Calculated properties

* Ag$_2$HgGeTe$_2$Se$_2$ in C2: r2SCAN+SOC (remark: The undoped crystal's own electrons and holes change the coefficient by 10 μV/K or more up to 10¹⁸ per cm³ at 300 K, up to 10¹⁹ at 600 K and up to 10²⁰ at 900 K, and the second set's often at heavier doping and lower temperature too. Those values, of which some even have their sign reversed, hang on the gap, and on giving electrons and holes the same relaxation time. r2SCAN usually makes a gap too narrow. HSE06 gives these bands a gap of 0.46 eV) intrinsic S(300 K) along the σ$_{max}$ axis -114 uV/K, intrinsic S(600 K) along the σ$_{max}$ axis -83 uV/K, intrinsic S(900 K) along the σ$_{max}$ axis -81 uV/K, Seebeck coeff. (intrinsic, 2nd most conductive direction, 300 K) -198 uV/K, Seebeck coeff. (intrinsic, 2nd most conductive direction, 600 K) -121 uV/K, Seebeck coeff. (intrinsic, 2nd most conductive direction, 900 K) -116 uV/K
* (010)-oriented silver tricyanomethanide surface in Ima2: r2SCAN+rVV10 surface χ (semilocal DFT) 2.52 eV, depth of the valence band maximum below the vacuum level in semilocal DFT 6.19 eV